Calculated properties

Ca2RuO5 (P21/c) by r²SCAN+rVV10 -> magnetic moment 0.25 μB/atom
CaSb3 (#2) by r2SCAN meta-GGA -> magnetic moment 0.00 μB/atom
beta-SnS (#63) by r²SCAN+rVV10 -> magnetic moment 0.00 μB/atom
Ca2TiNbO6 (#11) by r²SCAN+U -> magnetic moment 0.00 μB/atom
Sc2Mg (#12) by r2SCAN meta-GGA -> magnetic moment 0.00 μB/atom
FeSbS (#31) by WC -> magnetic moment 0.20 μB/atom
HgRhF6 (#148) by HSE06 hybrid DFT -> magnetic moment 0.12 μB/atom
calcite-type GaBO3 by r2SCAN meta-GGA -> magnetic moment 0.00 μB/atom
CrFe2Ni5 (#139), -3% (001) biaxial strain, out-of-plane dimension fixed by DFT (PBEsol) (remark: doubtful) -> magnetic moment 0.63 μB/atom
Sr2La2Cu3FeO10 (Pbam) by r²SCAN+U -> magnetic moment 0.00 μB/atom
Mo2FeCo3 (#194) by r2SCAN meta-GGA -> magnetic moment 1.30 μB/atom
Ta4Mo3 (C2/m) by r2SCAN meta-GGA -> magnetic moment 0.00 μB/atom
EuGe2I6 (#12) by r²SCAN+rVV10 -> magnetic moment 0.78 μB/atom
SrMnIn4 (Cmcm) by r2SCAN meta-GGA -> magnetic moment 0.62 μB/atom
Rb4Ce3HfSe8 (#166) by r²SCAN+rVV10 -> magnetic moment 0.24 μB/atom
Mg3VO4 (#13) by optB88-vdW -> magnetic moment 0.00 μB/atom
Sc3AlSi2 (#63) by r²SCAN+rVV10 -> magnetic moment 0.00 μB/atom
Co2BiCu2In (#156) by MS-B86bl -> magnetic moment 0.38 μB/atom
Ba4PdGa (C2/c) by r2SCAN meta-GGA -> magnetic moment 0.12 μB/atom
Mn3ZnS2Te2 (#6), +3.6% [001]/[010] shear strain by revPBE0 -> magnetic moment 0.00 μB/atom
C15 CeAl2 by rev-vdW-DF2 -> magnetic moment 0.31 μB/atom
NiRh2Cu (Pmm2) by r2SCAN meta-GGA -> magnetic moment 0.55 μB/atom
Hf5Fe4Pt (#123) by r2SCAN meta-GGA -> magnetic moment 0.00 μB/atom
ScSn (#63) by r2SCAN meta-GGA -> magnetic moment 0.00 μB/atom